Computed values

CuFeS₄ in P2₁/c
functional: r2SCAN
highest magnetic moment on any atom: 0.35 μ_B
spontaneous magnetization: 0.07 T
magnitude of the spin polarisation of the Fermi-level density of states: 42 %
E(lowest non-FM order) − E(FM): 11 meV per magnetic atom

half-Heusler TiCoSb in F-43m, +1.2% biaxial strain in the (001) plane
functional: HSE06
calculated electronic band gap: 1.40 eV